{"formula": "Ca3BiN", "sg": "P63/mmc", "xc": "r2SCAN+rVV10", "Bi quadrupolar coupling magnitude [MHz]": 229, "highest-frequency Bi NQR line [MHz]": 38.2, "electric field gradient Vzz at N [×10²¹ V/m²]": -2.41, "(Vxx − Vyy)/Vzz at the N site": 0.00, "N quadrupolar coupling magnitude [MHz]": 1.19, "highest-frequency N NQR line [MHz]": 0.892}
{"formula": "RhPd2Te4", "sg": "#12", "xc": "r²SCAN", "CIE 1976 lightness": 81, "CIELAB a*": 0.00, "b* value": 3, "colour coordinate C* (CIELAB)": 3}
{"formula": "Sb2S3", "sg": "#12", "case": "(2 0 -1) slab, top layer SbS, then SbS and S, from the bulk band edges", "xc": "HSE06", "surface electron affinity (EA) [eV]": 3.53}
{"formula": "In0.25Ga0.75As0.875Sb0.125/GaAs on In0.6875Al0.3125P(001)", "xc": "HSE06+SOC", "conduction band lineup (GaAs measured from In0.25Ga0.75As0.875Sb0.125) [eV]": 0.175, "valence band lineup (In0.25Ga0.75As0.875Sb0.125 measured from GaAs) [eV]": 0.142, "calculated band gap of In0.25Ga0.75As0.875Sb0.125 [eV]": 0.729, "calculated band gap of GaAs [eV]": 1.046}
{"formula": "Ca5Sr5Ba2", "sg": "#12", "xc": "r²SCAN", "remark": "metallic, and in good metals electrons carry most of the heat", "B/G": 2.28, "P-wave velocity VP [km s⁻¹]": 2.88, "transverse speed of sound [km s⁻¹]": 1.52, "vm [km s⁻¹]": 1.70, "θD [K]": 135, "κph,min [W/(m·K)]": 0.24}
{"formula": "InSe", "sg": "#12", "case": "-4.5% [001] uniaxial strain", "xc": "r2SCAN+D3(BJ)", "remark": "doubtful: it relaxed to a cell whose proportions differ from the given one's by over 8%; without LO-TO splitting", "maximum zone-center phonon frequency (no LO-TO splitting) [cm^-1]": 219, "measured": "unstrained InSe (γ (3R), R3m): highest zone-centre phonon = 225 cm⁻¹ (single crystal, A1 nonpolar mode, Raman scattering)"}
{"formula": "Ba2Ge2Si", "sg": "C2/m", "xc": "r²SCAN", "mean imaginary part of the interband dielectric function from 800 to 2500 nm": 20}
{"formula": "B20 RuSi", "case": "-1% [110] uniaxial strain", "xc": "PBEsol", "lowest q = 0 optical phonon frequency ν_opt (minus sign if imaginary) [cm^-1]": 164.0}
{"formula": "TiRu2Ge", "sg": "#225", "case": "mobile holes (h⁺)", "xc": "r2SCAN+SOC", "remark": "The undoped crystal's own electrons and holes change the coefficient by 10 μV/K or more up to 10¹⁹ per cm³ at 300 K, up to 10¹⁹ at 600 K and up to 10²⁰ at 900 K, and the second set's often at heavier doping and lower temperature too. Those values hang on the gap, and on giving electrons and holes the same relaxation time. HSE06 gives these bands a gap of 0.69 eV", "Seebeck coefficient S at T = 600 K and doping concentration 1e+18 cm⁻³ [uV/K]": 79, "Seebeck coefficient S at T = 600 K and doping concentration 1e+19 cm⁻³ [uV/K]": 107, "Seebeck coefficient S at T = 600 K and doping concentration 1e+20 cm⁻³ [uV/K]": 112}
{"formula": "GaTa4Si", "sg": "#97", "xc": "r²SCAN", "incompressibility [GPa]": 217}
{"formula": "SnSe2O6", "sg": "#14", "case": "tin-site aluminum", "xc": "r2SCAN with HSE06 band edges", "remark": "further charges may be stable", "zero-phonon energy for electron capture at a centre of charge 0 [eV]": 3.75, "E_rel (e⁻ capture at q = 0) [eV]": 1.03, "mean phonon energy of the q → q − 1 electron-capture transition with q = 0 [meV]": 69, "lower bound to the Huang-Rhys S factor for electron capture at a centre in charge state 0": 14.8, "classical barrier for nonradiative electron capture in the 0 charge state [eV]": 1.81, "PL peak position for radiative electron capture by the 0 charge state [eV]": 2.72}
{"formula": "SrCaMg2In4", "sg": "R-3m", "xc": "r²SCAN", "remark": "metallic, and in good metals electrons carry most of the heat", "B/G": 1.77, "P-wave velocity VP [km s⁻¹]": 3.57, "transverse speed of sound [km s⁻¹]": 2.02, "vm [km s⁻¹]": 2.25, "θD [K]": 220, "κph,min [W/(m·K)]": 0.46}
{"formula": "PbGe5Br12", "sg": "#12", "xc": "r2SCAN+rVV10", "number of electrons in occupied 6s states per Pb atom": 2.0, "occupied Pb 6s band centre relative to the VBM [eV]": -6.73, "number of electrons in occupied 6p states per Pb atom": 1.4, "number of electrons in occupied 4s states per Ge atom": 2.0, "occupied Ge 4s band centre relative to the VBM [eV]": -6.09, "number of electrons in occupied 4p states per Ge atom": 1.6}
{"formula": "Eu2Si5N8", "sg": "#31", "case": "151Eu Mössbauer resonance", "xc": "r²SCAN", "site-averaged isomer shift δIS (rel. to EuF3) [mm/s]": -12.1}
{"formula": "Ni2Pt4Cu3", "sg": "C2/m", "xc": "r²SCAN", "calculated E_gap with SO coupling [eV]": 0.00}
{"formula": "Zn3Ca2", "sg": "#71", "xc": "r²SCAN", "free-carrier plasma energy without interband screening [eV]": 4.91, "lowest bare plasma energy over all polarisations [eV]": 4.15, "ħω of the lowest plasmon [eV]": 2.93, "spectral width of the transmission window above the plasmon [eV]": 0.00, "LSPR quality factor −ε′/ε″ (λ = 633 nm)": 1.1, "solar absorptance at zero transmittance [%]": 31}
{"formula": "Ru2CoMo", "sg": "#123", "xc": "r²SCAN", "atomic volume [Å3/atom]": 13.3}
{"formula": "CuCs2Br4", "sg": "#62", "xc": "r2SCAN+U+rVV10", "avg. Bader vol. (Cs) [Å^3]": 38.9, "avg. Bader vol. (Cu) [Å^3]": 14.1, "avg. Bader vol. (Br) [Å^3]": 40.2}
{"formula": "Mg14CuYO16", "sg": "#123", "xc": "r2SCAN shifted to the HSE06 gap", "ordinary index no at 589 nm (E ⊥ c)": 1.75, "index of refraction along c at a wavelength of 589 nm": 1.77}
{"formula": "Cr3Si-type PtTi3", "case": "titanium 2p core state, reference: titanium, in space group 194", "xc": "r²SCAN", "binding energy with respect to EF [eV]": 453.46, "BE shift [eV]": -0.34, "initial-state contribution to the core-level shift [eV]": -0.29, "final-state contribution to the core-level shift [eV]": -0.05}
{"formula": "Ta2Ca3O8", "sg": "#88", "xc": "r²SCAN", "elastic tensor component C11 [GPa]": 203, "elastic tensor component C12 [GPa]": 89.1, "elastic tensor component C13 [GPa]": 97.0, "elastic tensor component C33 [GPa]": 199, "elastic tensor component C44 [GPa]": 70.0, "elastic tensor component C66 [GPa]": 65.7}
{"formula": "tetragonal FePt(001)/monoclinic Ga2O3(100) junction", "xc": "r2SCAN+rVV10", "remark": "this method failed a lab check: work of separation", "work of interfacial separation [J/m²]": 1.38}
{"formula": "a-Ge10Si5S85 (at.%)", "xc": "r2SCAN+rVV10", "remark": "a learned potential made the glass", "harmonic specific heat at 100 K [kJ/(kg K)]": 0.343, "harmonic specific heat at 150 K [kJ/(kg K)]": 0.449, "harmonic specific heat at 200 K [kJ/(kg K)]": 0.521, "harmonic specific heat at 250 K [kJ/(kg K)]": 0.568, "harmonic specific heat at 300 K [kJ/(kg K)]": 0.600, "harmonic specific heat at 400 K [kJ/(kg K)]": 0.637}
{"formula": "ZnHgSe2", "sg": "#62", "xc": "r2SCAN+rVV10 shifted to the HSE06 gap", "calculated absorption onset energy minus bandgap [eV]": 0.04, "direct optical absorption onset E_onset at 10 μm⁻¹ [eV]": 2.50, "direct contribution to the absorption coefficient at 589 nm [per μm]": 5.1, "limiting efficiency of a 0.5-micrometre-thick solar cell based on the direct absorption spectrum [%]": 30.6}